DFT results

Crystal & Symmetry & Case & Theory & Remark & Specific surface energy [J m-2] \\
\hline
Zn2SeTe & Cm & (010) surface, 8.3 Å film & LDA & doubtful: it includes the strain energy of another functional's geometry & 0.43 \\
LaAlN2 & P3121 & (10-12) surface & r2SCAN+rVV10 & - & 2.04 \\
MnFeAl(103) slab & P4/nmm & - & r²SCAN & - & 1.79 \\
ThFe4Co(30-31) slab & P-6m2 & - & r²SCAN & - & 2.04 \\
chalcopyrite MgGeAs2(110) slab & - & terminated by As over MgGe & r²SCAN & - & 0.67 \\
Zr3N(001) slab & Cmme & terminated by 3 Zr over Zr3N2 & r²SCAN & - & 1.69 \\
K2Sb2Te3 & R-3m & (11-26) surface & r2SCAN+rVV10 & perhaps lowered by a distortion & 0.02 \\
Sc2GeSe4 & Fd-3m & (310) surface & r²SCAN & - & 0.49 \\
Sr2ZnO3(100) slab & Pnma & terminated by Sr over O & r²SCAN & - & 1.26 \\
CaFeF5(10-2) slab & P21/c & - & r²SCAN & - & 0.46 \\
NpCu4Al8 & I4/mmm & (110) surface, ending in half a plane of Cu over 2 Al & r²SCAN & - & 1.53 \\
NbRhSn & F-43m & (111) surface & r2SCAN+rVV10 & may be polar & 2.25 \\
YSi3(101) slab & I4/mmm & terminated by 2 Si over Si & r²SCAN & - & 0.89 \\
CoIr7(331) slab & Fm-3m & - & r²SCAN & - & 2.84 \\
TaNi4Ga(100) slab & C2/m & film thickness 4.2 Å & GGA-PBEsol & - & 2.06 \\
Ge(TeO3)2 & P21/c & (011) surface, ending in O over Te and O & r²SCAN & - & 0.56 \\